Computed values

1. monoclinic C5H6N2S in C2/c: r²SCAN+rVV10 electrons per atom (filled shells, S 3p) 4.4, band centre from the valence band top (filled shells, S 3p) -1.35 eV
2. trigonal La2Ag3NiAl2 in P3m1: DFT-PBEsol (remark: without LO-TO splitting) highest zone-center phonon frequency 275 cm⁻¹
3. Ti4Pd4Zn in I4/mmm: DFT (r2SCAN) colour CIELAB (L*) 77, colour CIELAB (a*) 1, colour CIELAB (b*) 0.00, colour CIELAB (C*) 1
4. hexagonal Y3Mg3PtZn2(11-20) surface in P-62m, top layer a half-occupied layer of Mg, then 2 Y: DFT (r2SCAN) work function 2.97 eV
5. triclinic NiRh4Ir7 in P-1: DFT (r2SCAN) states at Fermi level with spin-orbit coupling 1.18 per eV per atom, cohesive energy with spin-orbit coupling 5.85 eV/atom
6. triclinic NaBiP2S6 in P1: DFT (r2SCAN) energy above hull 0.0 meV/atom, cohesive energy 3.36 eV/atom, density 3.55 g/cm³, formation energy with spin-orbit coupling -0.544 eV/atom
7. hexagonal Ni2TiGa in P63/mmc: DFT (r2SCAN) width of hyperbolic range 0.29 eV, mean interband ε2 from 800 to 2500 nm 31
8. monoclinic MnPd3Pt4 in C2/m: DFT (r2SCAN) (remark: metallic, and in good metals electrons carry most of the heat) bulk over shear modulus 3.30, longitudinal sound speed 4.36 km/s, transverse sound speed 2.03 km/s, mean sound speed 2.28 km/s, Debye temperature 275 K, minimum lattice thermal conductivity 0.77 W/(m K)
9. monoclinic SrNb(PO4)2 in C2/m: DFT (r2SCAN) elastic constant (C44) 60.4 GPa, elastic constant (C55) 40.7 GPa, elastic constant (C66) 38.6 GPa, elastic constant (C15) -16.6 GPa, elastic constant (C25) -24.6 GPa, elastic constant (C35) -8.1 GPa
10. Ag2CuF6 in P21/c: DFT (r2SCAN) elastic constant (C44) 19.1 GPa, elastic constant (C55) 12.9 GPa, elastic constant (C66) 58.4 GPa, elastic constant (C15) -5.2 GPa, elastic constant (C25) 1.8 GPa, elastic constant (C35) -5.4 GPa
11. tetragonal TiMnAl2 in P4/mmm: DFT (r2SCAN) resistivity times mean free path along worst axis 10.9 ×10⁻¹⁶ Ω m², spin polarisation of current 7 %
12. rhombohedral La3Ag2Al7 in R-3m, neutral vacancy on the La sublattice (20-fold site), 48-atom cell: r²SCAN+D4 density of states within about 0.4 eV of the Fermi level 0.408 states/eV per atom
13. SrSiO3 in Pna21: DFT (r2SCAN) highest phonon frequency 1084 cm-1, highest longitudinal phonon frequency at gamma 1084 cm-1, mean phonon frequency 434 cm-1, Debye temperature of the mean phonon frequency 832 K, widest phonon gap 147 cm-1, zero point energy 80.6 meV/atom
14. triclinic Li5Co3O8 in P1: r²SCAN+U distance to the next valence band of its spin 0.03 eV
15. tetragonal Mg4Rh5Zn in P4/mmm: DFT (r2SCAN) shear modulus 69.4 GPa, Young's modulus 178 GPa, Poisson ratio 0.28, density 7.78 g/cm³, hydrostatic bulk modulus 138 GPa, universal anisotropy index 0.30
16. orthorhombic CsGaHP3O10 in Pca21: DFT (r2SCAN) quadrupole coupling size (Ga) 7.60 MHz, highest NQR line (Ga) 4.00 MHz, field gradient Vzz (H) 1.40 ×10²¹ V/m², field gradient's asymmetry (H) 0.23, quadrupole coupling size (H) 0.097 MHz, highest NQR line (H) 0.078 MHz